Calculated properties

r²SCAN+rVV10 predicts that Cs3Np3ZrS8 (R-3m) has an effective density of states for holes at T = 300 K of 4.6e+19 cm⁻³, an energy separation to the next valence band of the same spin of 0.00 eV and a separation of the valence-band edges of the two spin channels of 2.18 eV.

r²SCAN+rVV10 predicts that triclinic Tl3HgNp3S8 (P-1) has an effective density of states for holes at T = 300 K of 1e+20 cm⁻³, an energy separation to the next valence band of the same spin of 0.19 eV and a separation of the valence-band edges of the two spin channels of 0.94 eV.

r²SCAN+U gives monoclinic CaNi2O4 (P2/c) an effective density of states for holes at T = 300 K of 2.9e+20 cm⁻³, an energy separation to the next valence band of the same spin of 0.00 eV and a separation of the valence-band edges of the two spin channels of 0.09 eV.

r²SCAN+rVV10 gives trigonal CsNaNbBr6 (P-31c) an effective density of states for holes at T = 300 K of 1.3e+20 cm⁻³, an energy separation to the next valence band of the same spin of 0.00 eV and a separation of the valence-band edges of the two spin channels of 1.85 eV.

r²SCAN+rVV10 gives monoclinic C14H19N2O2 (Cc) an effective density of states for holes at T = 300 K of 8.4e+20 cm⁻³, an energy separation to the next valence band of the same spin of 0.00 eV and a separation of the valence-band edges of the two spin channels of 0.87 eV.

r2SCAN meta-GGA predicts that orthorhombic EuBiW2O9 (Pnma) has an effective density of states for holes at T = 300 K of 4.4e+20 cm⁻³, an energy separation to the next valence band of the same spin of 0.00 eV and a separation of the valence-band edges of the two spin channels of 0.01 eV.

r2SCAN meta-GGA predicts that monoclinic EuScGe2O7 (C2) has an effective density of states for holes at T = 300 K of 4.8e+20 cm⁻³, an energy separation to the next valence band of the same spin of 0.07 eV and a separation of the valence-band edges of the two spin channels of 0.45 eV.

r²SCAN+rVV10 gives trigonal InNpSnCl6 (P-31c) an effective density of states for holes at T = 300 K of 1e+21 cm⁻³, an energy separation to the next valence band of the same spin of 0.00 eV and a separation of the valence-band edges of the two spin channels of 0.90 eV.

r²SCAN+rVV10 predicts that monoclinic KNaVSe3 (C2/c) has an effective density of states for holes at T = 300 K of 3.4e+19 cm⁻³, an energy separation to the next valence band of the same spin of 0.21 eV and a separation of the valence-band edges of the two spin channels of 0.12 eV.

r²SCAN+U predicts that monoclinic Ag2PbFeF8 (P2/m) has an effective density of states for holes at T = 300 K of 2.9e+20 cm⁻³, an energy separation to the next valence band of the same spin of 0.12 eV and a separation of the valence-band edges of the two spin channels of 0.30 eV.

r2SCAN meta-GGA gives monoclinic Ca2SnMoO6 (P21/c) an effective density of states for holes at T = 300 K of 4.5e+20 cm⁻³, an energy separation to the next valence band of the same spin of 0.00 eV and a separation of the valence-band edges of the two spin channels of 2.93 eV.

r²SCAN+U predicts that rhombohedral Y3Mn2Sb3O14 (R-3m) has an effective density of states for holes at T = 300 K of 1.1e+21 cm⁻³, an energy separation to the next valence band of the same spin of 0.00 eV and a separation of the valence-band edges of the two spin channels of 0.76 eV.

r²SCAN+rVV10 predicts that rhombohedral K4La3UTe8 (R-3m) has an effective density of states for holes at T = 300 K of 7e+20 cm⁻³, an energy separation to the next valence band of the same spin of 0.00 eV and a separation of the valence-band edges of the two spin channels of 1.36 eV.